{"compound": "Mg₇Al₁₃", "space_group": "P3̄m1, no. 164", "method": "r2SCAN", "number of 3p electrons per aluminum atom in filled states": 2.6, "Al 3p-band center vs. E_F (occupied states) [eV]": -3.70}
{"compound": "ThI3Cl", "space_group": "C2/m", "method": "r2SCAN+rVV10", "number of 6d electrons per thorium atom in filled states": 2.2, "number of 5f electrons per thorium atom in filled states": 0.6, "occupied Th 5f band centre relative to the VBM [eV]": -1.60, "number of 5p electrons per iodine atom in filled states": 5.2, "occupied I 5p band centre relative to the VBM [eV]": -1.50, "number of 3p electrons per chlorine atom in filled states": 5.3}
{"compound": "MnRuRh₆", "space_group": "P4/mmm, no. 123", "method": "r2SCAN", "number of 3d electrons per manganese atom in filled states": 5.5, "Mn 3d-band center vs. E_F (occupied states) [eV]": -2.95, "number of 4d electrons per ruthenium atom in filled states": 7.1, "Ru 4d-band center vs. E_F (occupied states) [eV]": -3.24, "number of 4d electrons per rhodium atom in filled states": 8.2, "Rh 4d-band center vs. E_F (occupied states) [eV]": -3.09}
{"compound": "HfNiPtCu", "space_group": "I4̄m2, no. 119", "method": "r2SCAN", "number of 5d electrons per hafnium atom in filled states": 3.2, "Hf 5d-band center vs. E_F (occupied states) [eV]": -3.23, "number of 3d electrons per nickel atom in filled states": 8.9, "Ni 3d-band center vs. E_F (occupied states) [eV]": -1.76, "number of 5d electrons per platinum atom in filled states": 8.9, "Pt 5d-band center vs. E_F (occupied states) [eV]": -4.04}
{"compound": "SrRh₄Bi₁₂", "space_group": "Im3̄, no. 204", "method": "r2SCAN+rVV10", "number of 4d electrons per rhodium atom in filled states": 8.4, "Rh 4d-band center vs. E_F (occupied states) [eV]": -2.79, "number of 6s electrons per bismuth atom in filled states": 1.8, "Bi 6s-band center vs. E_F (occupied states) [eV]": -11.20, "number of 6p electrons per bismuth atom in filled states": 3.2, "Bi 6p-band center vs. E_F (occupied states) [eV]": -3.08}
{"compound": "V₄Cr₂Ga₃N₃", "space_group": "C2/c, no. 15", "method": "r2SCAN", "number of 4p electrons per gallium atom in filled states": 2.3, "Ga 4p-band center vs. E_F (occupied states) [eV]": -3.69, "number of 2p electrons per nitrogen atom in filled states": 4.1, "N 2p-band center vs. E_F (occupied states) [eV]": -6.29}
{"compound": "KPu₂Cl₇", "space_group": "Cmmm, no. 65", "method": "r2SCAN+U", "number of 3p electrons per potassium atom in filled states": 6.0, "occupied K 3p band centre relative to the VBM [eV]": -13.46, "number of 6d electrons per plutonium atom in filled states": 1.8, "number of 5f electrons per plutonium atom in filled states": 5.2, "occupied Pu 5f band centre relative to the VBM [eV]": -0.54, "number of 3p electrons per chlorine atom in filled states": 5.4}
{"compound": "Cs₂ReO₂S₂", "space_group": "C2/c, no. 15", "method": "r2SCAN+rVV10", "number of 3p electrons per sulfur atom in filled states": 4.7, "occupied S 3p band centre relative to the VBM [eV]": -3.21}
{"compound": "Mg3Bi", "space_group": "I4/mmm", "method": "r2SCAN", "number of 6s electrons per bismuth atom in filled states": 1.9, "Bi 6s-band center vs. E_F (occupied states) [eV]": -11.50, "number of 6p electrons per bismuth atom in filled states": 4.5, "Bi 6p-band center vs. E_F (occupied states) [eV]": -3.36}
{"compound": "Cs2NaHgCl5", "space_group": "Cmc21", "method": "r2SCAN+rVV10", "number of 5p electrons per cesium atom in filled states": 6.0, "occupied Cs 5p band centre relative to the VBM [eV]": -5.93, "number of 5d electrons per mercury atom in filled states": 10, "occupied Hg 5d band centre relative to the VBM [eV]": -4.96, "number of 3p electrons per chlorine atom in filled states": 5.7, "occupied Cl 3p band centre relative to the VBM [eV]": -1.00}
{"compound": "La₂Cu₂Ge₃", "space_group": "Cmcm, no. 63", "method": "r2SCAN", "number of 4s electrons per germanium atom in filled states": 1.3, "Ge 4s-band center vs. E_F (occupied states) [eV]": -8.82, "number of 4p electrons per germanium atom in filled states": 2.9, "Ge 4p-band center vs. E_F (occupied states) [eV]": -2.89}
{"compound": "C₇H₆Cl₂N₂O", "space_group": "P2₁/c, no. 14", "method": "r2SCAN+rVV10", "number of 2p electrons per nitrogen atom in filled states": 3.7, "occupied N 2p band centre relative to the VBM [eV]": -4.78, "number of 3p electrons per chlorine atom in filled states": 5.1, "occupied Cl 3p band centre relative to the VBM [eV]": -2.88}